F-43m BeTe(110) on I23 Bi12GeO20(110) was studied in r²SCAN+rVV10, where its work of separation equals 0.705 J/m², its shortest distance across equals 1.49 Å and its interface dipole equals 1.18 eV.
The (100) surface of L21 Co₂VAl (a half layer of Co termination above VAl) was studied in r²SCAN, where its outer atoms move out from slab middle (Co) equals -0.19 Å.
Within r²SCAN+rVV10, ordered CaTe₀.₈Se₀.₂ (Immm, No. 71) is found to have an electron effective mass of 0.39 m_e.
Within r²SCAN+rVV10, the (22-1) surface of CdZn₂TeSe₂ (Cc, No. 9) is found to have a surface energy of 0.60 J/m2.
Within PBEsol, CaMgPt₂Al (I-4m2, No. 119) is found to have a density of states within about 0.2 eV of the Fermi level of 0.404 states/eV per atom.
Within r²SCAN, ScHfCoNi (F-43m, No. 216) is found to have a log moment slope with log volume of 1.82 and a hydrostatic bulk modulus of 129 GPa.
Within r²SCAN+rVV10, SnH2I2 (C2/m) is found to have a distance to the next valence band of 0.78 eV.
BaPt2As (I-42d) (-3% uniaxial strain along [110]) was studied in PBEsol, where its energy relative to the unstrained cell equals 2.483 meV/atom and its uniaxial stress, positive in tension equals -0.973 GPa.
Within r²SCAN, YbOs₂P₂ (I4/mmm, No. 139) is found to have a unscreened plasma energy of free electrons of 3.82 eV, a least unscreened plasma energy over polarisations of 3.36 eV, a lowest plasmon of 21.02 eV, a sunlight absorbed by an opaque piece of 51 %, a daylight through a 10 nm film of 38 % and a width of hyperbolic range of 0.00 eV.
Within r²SCAN, Hf₂ZrPd₄As₄ (Pm, No. 6) is found to have a states at the Fermi level per eV per atom of its element (Hf 5d) of 0.13, a states at the Fermi level per eV per atom of its element (Zr 4d) of 0.18, a states at the Fermi level per eV per atom of its element (Pd 4d) of 0.057, a states at the Fermi level per eV per atom of its element (As 4s) of 0.004 and a states at the Fermi level per eV per atom of its element (As 4p) of 0.057.
Sr2PtP2 (C2/m) was studied in r²SCAN, where its unscreened plasma energy of free electrons equals 2.72 eV, its least unscreened plasma energy over polarisations equals 0.80 eV, its lowest plasmon equals 14.36 eV, its sunlight absorbed by an opaque piece equals 60 %, its daylight through a 10 nm film equals 48 % and its width of hyperbolic range equals 0.47 eV.
Within r²SCAN+U, MnPtSnO₆ (P4₂nm, No. 102) is found to have a Curie Weiss temperature of -21 K.
Within HSE06, Ba₃Hf₂TiO₉ (P-3m1, No. 164) is found to have a theoretical least direct gap of 4.37 eV, a theoretical band gap with spin-orbit coupling of 4.18 eV and a theoretical least direct gap with spin-orbit coupling of 4.27 eV.
Experiment gives P4S3 (orthorhombic, Pnma) a formation enthalpy of -154.4 kJ/mol (298 K). P₄S₃ (R-3m, No. 166) was studied in LDA (remark: doubtful: it includes the strain energy of another functional's geometry), where its formation energy equals -0.21 eV/atom.
Within PBEsol, InNi₇O₁₂ (Im-3, No. 204) (remark: doubtful) is found to have a formation energy of -0.90 eV/atom.
Na₂AuTeI₆ (P1, No. 1) was studied in r²SCAN+rVV10, where its energy above hull equals 98 meV/atom, its cohesive energy equals 2.29 eV/atom, its density equals 4.93 g/cm³ and its formation energy with spin-orbit coupling equals -0.542 eV/atom.
Within r²SCAN, Mg2TiO4 (C2) is found to have an electron density of states mass of 6.5 m_e, an effective density of conduction states at 300 K of 4.1e+20 per cm³, a distance to the next conduction band of 0.01 eV, a hole mass of 9.2 m_e, a hole density of states mass of 12 m_e and an effective density of valence states at 300 K of 1.1e+21 per cm³.
Sn2GeSi2 (R-3m) (-0.8% biaxial strain in the (0001) plane) was studied in PBEsol, where its volume equals 25.6 Å³/atom.
Within r²SCAN+rVV10, Mg(10-10) (P6₃/mmc) on BeP₂(11-1) (C2/c) is found to have a shortest distance across of 2.48 Å and an interface dipole of -0.84 eV.
The complex formed by Y replacing Zr and a H interstitial in zircon-type ZrSiO₄ was studied in HSE06 (remark: shallow levels aren't counted), where its highest stable charge equals 0 e and its lowest stable charge equals -2 e.
Within r²SCAN, NaLaOsO₆ (P312, No. 149) is found to have an energy above hull of 62 meV/atom, a cohesive energy of 5.27 eV/atom, a density of 5.80 g/cm³ and a formation energy with spin-orbit coupling of -1.912 eV/atom.
Within r²SCAN, RbKSb₂S₄ (C2, No. 5) ((001) in-plane biaxial strain of +0.8%) is found to have a lowest optical phonon at the zone centre (negative if imaginary) of 40.19 cm⁻¹.
Cu₅Au₂Ge (I4/mmm, No. 139) was studied in r²SCAN, where its interband ε2 (3 eV) equals 9.2 and its interband ε2 (5 eV) equals 5.9.
PdPtGe₂S₄Se₂ (Cm, No. 8) was studied in rVV10, where its volume equals 23.2 Å³/atom.
V₄MoRu₃ (Pmmm, No. 47) was studied in r²SCAN, where its Curie temperature equals 152 K, its mean field temperature equals 176 K, its Curie Weiss temperature equals 174 K and its magnon bandwidth equals 376 meV.
Bi₂TiO₅ (Cmc2₁, No. 36) was studied in r²SCAN shifted to the HSE06 gap, where its refractive index at 589 nm (along a) equals 2.30, its refractive index at 589 nm (along b) equals 2.28 and its refractive index at 589 nm (along c) equals 2.27.
YBiRu₂O₇ (Imma, No. 74) was studied in r²SCAN, where its mean Bader charge (Y) equals 2.27 e, its mean Bader charge (Bi) equals 2.01 e, its mean Bader charge (Ru) equals 1.88 e and its mean Bader charge (O) equals -1.15 e.
Within r²SCAN+rVV10, C₁₃H₁₀F₂N₂O₃ (P-1, No. 2) is found to have an electron mass (at 31° from [11−1]) of 2.9 m_e, an electron mass (at 10° from [011]) of 6.2 m_e and an electron mass (at 9° from the normal to the bc plane) of 21 m_e.
LaPd₄Ge (Cmmm, No. 65) was studied in r²SCAN, where its electrons per atom (filled shells, La 5d) equals 1.9, its band centre from the Fermi level (filled shells, La 5d) equals -3.07 eV, its electrons per atom (filled shells, La 4f) equals 0.2, its band centre from the Fermi level (filled shells, La 4f) equals -2.42 eV, its electrons per atom (filled shells, Pd 4d) equals 9.3 and its band centre from the Fermi level (filled shells, Pd 4d) equals -3.21 eV.
TlGdMnS3 (Cmcm) was studied in r²SCAN+rVV10, where its electron mass (along c) equals 2.3 m_e, its electron mass (along a) equals 3.3 m_e and its electron mass (along b) equals 16 m_e.
Within r²SCAN, ScNb₂Ga₂ (P4/mbm, No. 127) is found to have a states at the Fermi level per eV per atom of its element (Sc 3d) of 0.66, a states at the Fermi level per eV per atom of its element (Nb 4d) of 1.14, a states at the Fermi level per eV per atom of its element (Ga 4s) of 0.007 and a states at the Fermi level per eV per atom of its element (Ga 4p) of 0.11.
Within r²SCAN+rVV10, Ba2UNpS6 (P21/c) is found to have a field gradient Vzz (Ba) of -4.45 ×10²¹ V/m², a field gradient's asymmetry (Ba) of 0.25, a quadrupole coupling size (Ba) of 25.4 MHz and a highest NQR line (Ba) of 12.8 MHz.